Simulation summary

At the r2SCAN+rVV10 level, Cs6K3AlSb4 (P63/mmc) (at 300 K) shows a frequency below which heat is carried (50%) of 23 cm-1 and a frequency below which heat is carried (90%) of 62 cm-1. At the r2SCAN+rVV10 level, Ba$_2$SnO$_4$(001) [I4/mmm] covered by NiSi$_2$(110) [Fm$\bar{3}$m] (remark: this method failed a lab check: work of separation) shows a work of separation of 0.849 J/m². At the DFT (r2SCAN) level, Al1 K1 Sb4 (Pnma, no. 62) shows a Debye mean of the sound speeds of 2.10 km/s, a highest sound speed in any direction of 3.97 km/s, a lowest sound speed in any direction of 1.58 km/s, an acoustic impedance of a polycrystal of 14.4 MRayl and a least lattice thermal conductivity at 300 K by Cahill's model of 0.36 W/(m K). According to r2SCAN+rVV10, Br6 Cs2 S1 (Fm$\bar{3}$m, no. 225) has an energy above hull of 0.0 meV/atom, a cohesive energy of 2.49 eV/atom and a density of 4.36 g/cm³. At the r2SCAN+U level, Cr1 Mo1 O6 Ta1 (C2/c, no. 15) shows a formation energy of -2.53 eV/atom. At the hybrid DFT (HSE06) level, Au1 Cl2 Rb1 (R$\bar{3}$m, no. 166) shows a calculated least direct gap of 5.36 eV, a calculated band gap with spin-orbit coupling of 4.73 eV and a calculated least direct gap with spin-orbit coupling of 5.06 eV. At the r2SCAN+rVV10 level, H8 Mn1 N4 S4 Sb2 (C2/c, no. 15) shows a net magnetic moment of 0.00 μB/atom. According to r2SCAN+rVV10, C$_5$H$_7$Cl$_2$NO$_2$ (P2$_1$/c, no. 14) has a field gradient Vzz (N) of -3.87 ×10²¹ V/m², a field gradient's asymmetry (N) of 0.89, a quadrupole coupling size (N) of 1.91 MHz and a highest NQR line (N) of 1.86 MHz. According to r2SCAN shifted to the HSE06 gap, As2 Na2 V1 (Ibam, no. 72) has a refractive index at 589 nm (along a) of 2.82, a refractive index at 589 nm (along b) of 2.88 and a refractive index at 589 nm (along c) of 3.00. At the DFT (r2SCAN) level, Co2 Ge2 Np1 (I4/mmm, no. 139) shows a nearest neighbours (Co–Ge) of 2.34 Å and a nearest neighbours (Np–Ge) of 3.16 Å. At the r2SCAN+U level, O6 Pu1 Ra2 Sn1 (Fm$\bar{3}$m, no. 225) shows a site moments (Pu) of 3.55 μB. At the DFT-PBEsol level, Co2 Pd2 Pt3 (C2/m, no. 12) (without spin polarization) shows a lattice constant a of 8.375 Å, a lattice constant b of 3.794 Å, a lattice constant c of 6.051 Å, a density of 16.02 g/cm³ and a mean distance to the nearest neighbour of 2.584 Å. At the HSE06+SOC level, holes in the valence band of Ba3 In2 P4 (C2/c, no. 15) shows a Seebeck coefficient at 300 K (doping 1e+18 per cm³) of 426 μV/K, a Seebeck coefficient at 300 K (doping 1e+19 per cm³) of 235 μV/K, a Seebeck coefficient at 300 K (doping 1e+20 per cm³) of 89 μV/K and a Seebeck coefficient at 300 K (doping 1e+21 per cm³) of 35 μV/K. According to DFT (r2SCAN), Fe13 Pb1 Pr6 (I4/mcm, no. 140) has a field gradient Vzz (Pb) of -7.63 ×10²¹ V/m² and a field gradient's asymmetry (Pb) of 0.00. At the r2SCAN and r2SCAN+rVV10 level, Ag1 Au1 S4 Y2 (P$\bar{6}$m2, no. 187) shows a refractive indices for light polarised (across c) of 2.223 and a refractive indices for light polarised (along c) of 2.527. At the r2SCAN+U level, CuCrO$_2$ (cuprous chromite) (C2/m, no. 12) shows a bulk over shear modulus of 2.83, a longitudinal sound speed of 6.74 km/s, a transverse sound speed of 3.30 km/s, a mean sound speed of 3.71 km/s, a Debye temperature of 498 K and a minimum lattice thermal conductivity of 1.5 W/(m K). At the r2SCAN, harmonic level, O16 Sr2 Zr7 (R$\bar{3}$, no. 148) shows a lowest optical phonon at Γ (negative if imaginary) by r2SCAN of 107 cm⁻¹, a highest phonon at Γ without the LO shift by r2SCAN of 774 cm⁻¹, a lowest phonon among the waves that double the cell (negative if imaginary) by r2SCAN of 70 cm⁻¹, a most imaginary phonon (negative, or 0 if there is none) by r2SCAN of 0 cm⁻¹, a top of the phonon spectrum by r2SCAN of 777 cm⁻¹ and a mean phonon frequency by r2SCAN of 351 cm⁻¹. At the r2SCAN+U+rVV10 and HSE06 level, B2 Mn1 O6 Sn2 (C2/m, no. 12) shows a static dielectric constant of 10.8. According to hybrid DFT (HSE06), Al1 Ca1 Cu2 (R$\bar{3}$m, no. 166) has a density of states within about 0.2 eV of the Fermi level of 0.352 states/eV per atom, a mean Fermi velocity of 8.932 10⁵ m/s, a shear modulus (Hill average) of 32.48 GPa, a Young's modulus (Hill average) of 81.48 GPa, an elastic constant C11 of 147.9 GPa and an elastic constant C12 of 45.47 GPa. At the DFT-PBEsol level, Al1 B2 N3 (P$\bar{4}$m2, no. 115) (+1.5% isotropic strain within the (001) plane) (remark: without LO-TO splitting) shows a highest zone-center phonon frequency of 1127 cm-1. At the hybrid DFT (HSE06) level, ScTeS (Cmcm) (temperature: 300) shows a share of the heat-carrying phonons' scattering that is by four-phonon collisions at 300 K by the Boltzmann equation in HSE06 of 9.0 % and a free path beyond which half of the heat is carried at 300 K by the Boltzmann equation in HSE06 of 27.0 nm. According to r2SCAN with HSE06 band edges, a sulfur vacancy in Dy2 S4 Zn1 (Pnma, no. 62) (8d: 0.17, 0.52, 0.25) (remark: further charges may be stable) has a zero phonon line (hole capture at charge 0) of 1.86 eV, a relaxation energy (hole capture at charge 0) of 1.09 eV, a mean phonon energy (hole capture at charge 0) of 20 meV, a lower bound on the Huang Rhys factor (hole capture at charge 0) of 55.3, a classical barrier to nonradiative capture (hole capture at charge 0) of 0.13 eV and an emission peak if radiative (hole capture at charge 0) of 0.77 eV. At the hybrid DFT (HSE06) level, C2H14Cl2CuN10O14 (P-1) shows a calculated band gap of 4.24 eV. At the DFT (r2SCAN) level, Cu2 Sc1 Sn2 Y1 (P3m1, no. 156) shows a states at the Fermi level of 0.14 per eV per atom. At the r2SCAN+rVV10 level, Br6 Ca2 Ge1 (P$\bar{3}$1m, no. 162) shows a quadrupole coupling size (Ge) of 2.25 MHz, a highest NQR line (Ge) of 0.375 MHz, a field gradient Vzz (Br) of 10.5 ×10²¹ V/m², a field gradient's asymmetry (Br) of 0.19, a quadrupole coupling size (Br) of 78.4 MHz and a highest NQR line (Br) of 39.4 MHz. At the r2SCAN+rVV10 level, Cu$_2$ZnSnS$_4$(100) [I$\bar{4}$] covered by TbMg(100) [Pm$\bar{3}$m] (remark: this method failed a lab check: work of separation) shows a work of separation of 3.87 J/m². At the DFT (r2SCAN) level, Cu1 Ga1 Ir1 Rh1 (F$\bar{4}$3m, no. 216) shows a permittivity at 633 nm (ε1) of -0.98 and a permittivity at 633 nm (ε2) of 18. At the r2SCAN+rVV10 and r2SCAN level, Ba5 In4 S7 Te4 (Imm2, no. 44) shows a strongest Raman line of 158 cm-1, a strongest Raman line percent of area of 12, a strongest Raman line efficiency of 640 ×10⁻⁹ per cm per sr, a total Raman efficiency of 5100 ×10⁻⁹ per cm per sr and a mean electronic permittivity of 5.89. According to r2SCAN+rVV10, Au1 Cs1 Te1(011) surface (Pmma, no. 51) (terminated by Te over Cs, from the bulk band edges) has a surface electron affinity of 2.74 eV. According to r2SCAN+rVV10, MgTiO$_3$(10$\bar{1}$4) [R$\bar{3}$] covered by Bi$_4$Si$_3$O$_{12}$(110) [I$\bar{4}$3d] has a work of separation of 0.950 J/m², a shortest distance across of 2.01 Å and an interface dipole of -0.0410 eV. According to PET-OMat-S (machine-learned potential), ordered Sn$_{0.5}$Ge$_{0.5}$ (P$\bar{6}$m2, no. 187) (uniaxial strain ε = -0.75% along [0001]) has a volume of 29.9 Å³/atom. At the hybrid DFT (HSE06) level, an aluminum vacancy in amorphous Al$_{0.5}$N$_{0.5}$ (remark: this method missed its lab check in oxides; a learned potential made the glass) shows a standard deviation over sites of the vertical level above valence band (charge -2 to -3) of 0.35 eV and a standard deviation over sites of the vertical level above valence band (charge -3 to -2) of 0.27 eV.